{"compound": "La4Se7S", "space_group": "P1", "method": "r²SCAN+rVV10", "unit cell volume [Å³]": 306.5, "number of atoms in the cell": 12, "volume per atom [Å³]": 25.54}
{"compound": "G-phase Zr6Ni16Si7", "method": "DFT (r2SCAN)", "volume of the unit cell [Å³]": 1478, "number of formula units Z": 4}
{"compound": "Na2TaNbO6", "space_group": "P21/c, #14", "method": "DFT (r2SCAN)", "volume of the conventional unit cell [Å³]": 234.2, "number of atoms in the cell": 20}
{"compound": "WIr5Al4", "space_group": "P4/mmm, #123", "method": "DFT-PBEsol", "volume of the conventional unit cell [Å³]": 136.1, "number of formula units Z": 1}